Calculations on a-Si₀.₇₆Al₀.₂₄O₁.₈₈ with HSE06 (remark: a learned potential made the glass) yield a calculated electronic band gap taking tail states into account of 5.851 eV.
Calculations on BaAs₃ in #12 with r²SCAN+rVV10 yield a 44 component of the elastic stiffness tensor in Voigt notation of 20.2 GPa, a 55 component of the elastic stiffness tensor in Voigt notation of 30.1 GPa, a 66 component of the elastic stiffness tensor in Voigt notation of 32.2 GPa, a 15 component of the elastic stiffness tensor in Voigt notation of -0.2 GPa, a 25 component of the elastic stiffness tensor in Voigt notation of -2.3 GPa and a 35 component of the elastic stiffness tensor in Voigt notation of 1.7 GPa.